1. K2NaInBi2 (Ibam): r2SCAN+rVV10 energy above the hull (EAH) 0.0 meV per atom, E_coh per atom 2.30 eV atom⁻¹, crystallographic density Dx 4.94 g/cc, energy of formation including the spin-orbit interaction -0.511 eV atom⁻¹
2. BaLaCuTeSeS (Pnma): r2SCAN+rVV10 energy above the hull (EAH) 70 meV per atom, E_coh per atom 4.89 eV atom⁻¹, crystallographic density Dx 5.95 g/cc, energy of formation including the spin-orbit interaction -1.747 eV atom⁻¹
3. K3Nb2S11 (C2/c): r2SCAN+rVV10 energy above the hull (EAH) 3 meV per atom, E_coh per atom 4.13 eV atom⁻¹, crystallographic density Dx 2.63 g/cc
4. PoCl3F (C2/m): r2SCAN+rVV10 energy above the hull (EAH) 71 meV per atom, E_coh per atom 2.67 eV atom⁻¹, crystallographic density Dx 4.12 g/cc, energy of formation including the spin-orbit interaction -1.098 eV atom⁻¹
5. CuInSb2Se5 (Cmc21): r2SCAN+rVV10 energy above the hull (EAH) 62 meV per atom, E_coh per atom 3.21 eV atom⁻¹, crystallographic density Dx 6.06 g/cc, energy of formation including the spin-orbit interaction -0.333 eV atom⁻¹
6. Ra2(NO3)(OH)3 (P-62m): r2SCAN energy above the hull (EAH) 0.0 meV per atom, E_coh per atom 4.25 eV atom⁻¹, crystallographic density Dx 5.43 g/cc, energy of formation including the spin-orbit interaction -1.604 eV atom⁻¹
7. NaTl3Np2S6 (C2/m): r2SCAN+rVV10 energy above the hull (EAH) 41 meV per atom, E_coh per atom 4.32 eV atom⁻¹, crystallographic density Dx 6.91 g/cc, energy of formation including the spin-orbit interaction -1.232 eV atom⁻¹
8. CuPd3F9 (Cc): r2SCAN+U energy above the hull (EAH) 140 meV per atom, crystallographic density Dx 4.84 g/cc